{"compound": "ScSCl", "space_group": "Pmmn, No. 59", "method": "PET-OMAD-S+D3(BJ) (machine-learned potential)", "unit-cell volume [Å³]": 127.8, "number of atoms in the cell": 6}
{"compound": "Cu2Al3", "space_group": "P-3m1, No. 164", "method": "r2SCAN", "unit cell volume (Z = 1) [Å³]": 72.76}
{"compound": "Fe2CoNi", "space_group": "Cm, No. 8", "method": "EAM (force field)", "unit-cell volume [Å³]": 90.57, "number of formula units Z": 2}
{"compound": "BeHg2Se2Te", "space_group": "P3m1", "method": "MACE-MPA-0 (machine-learned potential)", "unit cell volume (Z = 1) [Å³]": 166.9, "volume per atom [Å³]": 27.81}